First-principles data

r2SCAN predicts that Ti3Fe2RuGe3 (Amm2, no. 38) has a crystallographic density D_x of 7.42 g/cc, a cohesive energy of 5.15 eV atom⁻¹ and a N(E_F) of 0.426 per eV per atom.
r2SCAN gives double perovskite Ba2YUO6 a crystallographic density D_x of 6.93 g/cc and a cohesive energy of 6.62 eV atom⁻¹.
r2SCAN+rVV10 predicts that HI (C2/c, no. 15) has a crystallographic density D_x of 3.82 g/cc and a cohesive energy of 1.89 eV atom⁻¹. Experimentally, HI (phase not stated) has a density of 3.58 g/cm³ (corrected to 0 K).
r2SCAN gives Nb6IrAl (Pm-3, no. 200) a crystallographic density D_x of 9.39 g/cc, an energy relative to competing phases of -8 meV per atom, a cohesive energy of 6.55 eV atom⁻¹ and a N(E_F) of 0.78 per eV per atom.
r2SCAN predicts that CsCuO2 (Cmcm, no. 63) has a crystallographic density D_x of 4.06 g/cc, an energy relative to competing phases of 48 meV per atom and a cohesive energy of 3.66 eV atom⁻¹.
r2SCAN+rVV10 predicts that RbBiCl2F2 (P21/m, no. 11) has a crystallographic density D_x of 4.39 g/cc, an energy relative to competing phases of 60 meV per atom and a cohesive energy of 3.50 eV atom⁻¹.
r2SCAN predicts that TaTe (R3m) has a crystallographic density D_x of 10.08 g/cc, a cohesive energy of 5.26 eV atom⁻¹ and a N(E_F) of 0.26 per eV per atom.
r2SCAN predicts that TiBe5 (P6/mmm, no. 191) has a crystallographic density D_x of 2.74 g/cc, an energy relative to competing phases of 6 meV per atom, a cohesive energy of 4.16 eV atom⁻¹ and a N(E_F) of 0.32 per eV per atom.
r2SCAN predicts that BeZrN2 (P63/mmc, no. 194) has a crystallographic density D_x of 4.22 g/cc.
r2SCAN+rVV10 gives YCCl (C2/m, no. 12) a crystallographic density D_x of 3.77 g/cc, an energy relative to competing phases of 96 meV per atom, a cohesive energy of 5.92 eV atom⁻¹ and a N(E_F) of 0.20 per eV per atom.
r2SCAN+rVV10 predicts that NaLaHgF6 (P3, no. 143) has a crystallographic density D_x of 6.64 g/cc, an energy relative to competing phases of 0 meV per atom and a cohesive energy of 4.51 eV atom⁻¹.
r2SCAN+U gives NaHf2VF11 (C2/m, no. 12) a crystallographic density D_x of 4.94 g/cc and an energy relative to competing phases of -8 meV per atom.
r2SCAN gives TiIn (P4/mmm, no. 123) a crystallographic density D_x of 7.13 g/cc, a cohesive energy of 3.80 eV atom⁻¹ and a N(E_F) of 0.69 per eV per atom.
r2SCAN+rVV10 predicts that RbSrI3 (R-3c, no. 167) has a crystallographic density D_x of 3.83 g/cc, an energy relative to competing phases of 48 meV per atom and a cohesive energy of 3.25 eV atom⁻¹.
r2SCAN predicts that Hg2BF4 (P-3m1, no. 164) has a crystallographic density D_x of 5.70 g/cc, an energy relative to competing phases of 8 meV per atom and a cohesive energy of 3.69 eV atom⁻¹.
r2SCAN predicts that KSrNbTcO6 (P4mm) has a crystallographic density D_x of 5.45 g/cc, an energy relative to competing phases of 5 meV per atom, a cohesive energy of 5.85 eV atom⁻¹ and a N(E_F) of 0.04 per eV per atom.